At the r²SCAN level, hexagonal Hf₂CTe [P6₃/mmc, hexagonal] shows a states at the Fermi level of 0.18 per eV per atom.

At the r²SCAN + SOC level, holes in orthorhombic Bi₂O₂(SeO₄) [Ccce, orthorhombic] shows a Seebeck coefficient at 300 K (doping 1e+18 per cm³) of 680 μV/K, a Seebeck coefficient at 300 K (doping 1e+19 per cm³) of 482 μV/K, a Seebeck coefficient at 300 K (doping 1e+20 per cm³) of 284 μV/K and a Seebeck coefficient at 300 K (doping 1e+21 per cm³) of 97 μV/K.

According to r²SCAN+rVV10 with HSE06 band edges, monolayer arsenene on MoSi2(110) (remark: this method failed a lab check: a barrier's change between two contacts, against spectra) has an electron barrier of 0.753 eV and a hole barrier of 1.352 eV.

According to r²SCAN, orthorhombic La₃Zn₃Sn₂ [Cmcm, orthorhombic] has a states at Fermi level with spin-orbit coupling of 0.59 per eV per atom.

At the r²SCAN+rVV10 level, rhombohedral Ge₃SiTe₆ [R3̄, rhombohedral] shows an energy of formation of -0.1 eV/atom.

According to r²SCAN+U, RbUO3 [Pm-3m] has a shear modulus of 75 GPa.

According to r²SCAN shifted to the HSE06 gap, hexagonal RaBe₃O₄ [P6̄2c, hexagonal] has an onset of direct absorption at 1 per μm of 6.09 eV, a calculated onset above band gap of 0.84 eV, an onset of direct absorption at 10 per μm of 6.54 eV, a direct absorption at 589 nm of 0.00 per μm and an efficiency of an ideal solar cell 0.5 μm thick by direct absorption of 0.0 %.

At the r²SCAN level, orthorhombic Au₂Zn [Cmcm, orthorhombic] shows a states at Fermi level with spin-orbit coupling of 0.23 per eV per atom.

According to r²SCAN+rVV10, orthorhombic CsReBr₄ [Pbca, orthorhombic] has a sizes of spin moments (with spin-orbit coupling, Re) of 0.65 μB.

At the r²SCAN level, tetragonal Mn₄AlIn₃ [I4/mmm, tetragonal] shows a volume of 17 Å³/atom.

At the r²SCAN+rVV10 level, orthorhombic PbSn₃Te₄(110) [Cmmm, orthorhombic] (outermost layer a half-occupied layer of PbSn, subsurface 2 Te) shows a tensile surface stress averaged over directions of 0.1 N/m.

At the r²SCAN+rVV10 level, orthorhombic Rb₄Al₂S₅ [Pna2₁, orthorhombic] shows a gap slope with pressure of 165 meV/GPa, a calculated gap slope with log volume of -4.30 eV, a calculated least direct gap slope with log volume of -4.47 eV and a hydrostatic bulk modulus of 26.1 GPa.

According to HSE06 + SOC, holes in monoclinic C₆H₄CdN₄S₂ [P2₁/m, monoclinic] has a Seebeck coefficient at 600 K (doping 1e+18 per cm³) of 737 μV/K, a Seebeck coefficient at 600 K (doping 1e+19 per cm³) of 539 μV/K, a Seebeck coefficient at 600 K (doping 1e+20 per cm³) of 341 μV/K and a Seebeck coefficient at 600 K (doping 1e+21 per cm³) of 148 μV/K.

According to r²SCAN+U, orthorhombic Sr₂CrO₄ [Pna2₁, orthorhombic] has an energy above hull of 15 meV/atom and a density of 4.64 g/cm³.

According to r²SCAN with HSE06 band edges, oxygen-site carbon (C_O) in monoclinic CaTe₃O₈ [C2/c, monoclinic] (Wyckoff site 8f, x = 0.1, y = 0.24, z = 0.12, optimal growth conditions for forming this defect) has a formation energy with Fermi level in mid gap of 6.57 eV.

At the r²SCAN level, orthorhombic MnCoNi₄ [Pmmm, orthorhombic] shows a bulk modulus of 190 GPa.

At the r²SCAN level, rhombohedral MgCdO₂ [R3m, rhombohedral] shows an energy above hull of 153 meV/atom, a cohesive energy of 4.08 eV/atom and a density of 5.02 g/cm³.

At the PBEsol level, tetragonal AgRuAu₂ [I4̄m2, tetragonal] shows a calculated band gap of 0.0 eV.

According to r²SCAN, N on O's site next to Na on Mg's site in MgO [Fm-3m] has a transition level above valence band (+3/0) of -0.17 eV, a transition level above valence band (0/-1) of 0.95 eV and a transition level above valence band (-1/-2) of 2.82 eV.

According to r²SCAN with HSE06 band edges, Rh on Zr's site in ZrO2 [P42/nmc] (remark: further charges may be stable) has a zero phonon line (electron capture at charge 0) of 2.96 eV, a relaxation energy (electron capture at charge 0) of 0.86 eV, a mean phonon energy (electron capture at charge 0) of 77 meV, a lower bound on the Huang Rhys factor (electron capture at charge 0) of 11.2, a classical barrier to nonradiative capture (electron capture at charge 0) of 1.28 eV and an emission peak if radiative (electron capture at charge 0) of 2.10 eV.

According to HSE06, the hydrogen interstitial (Hᵢ) in monoclinic Sr₂ScSbO₆ has a transition level above valence band (+1/-1) of 4.35 eV and a transition level below conduction band (+1/-1) of 1.35 eV.

According to r²SCAN, hexagonal YTa₃Se₆ [P6₃22, hexagonal] has a field gradient Vzz (Y) of -8.51 ×10²¹ V/m², a field gradient's asymmetry (Y) of 0.00, a field gradient Vzz (Se) of 3.01 ×10²¹ V/m² and a field gradient's asymmetry (Se) of 0.37.

According to PBEsol, orthorhombic Al₃GaN₂P₂ [Cmm2, orthorhombic] has a density of states within about 0.4 eV of the Fermi level of 0.147 states/eV per atom, a shear modulus (Hill average) of 61.43 GPa, a Young's modulus (Hill average) of 157.8 GPa, a highest zone-centre vibration of the computed cell of 553.8 cm⁻¹, a Poisson's ratio (Hill average) of 0.285 and a Vickers hardness (empirical estimate) of 9.276 GPa.

According to r²SCAN, cubic HfZrCuZn [F4̄3m, cubic] has an energy of formation of -0.2 eV/atom.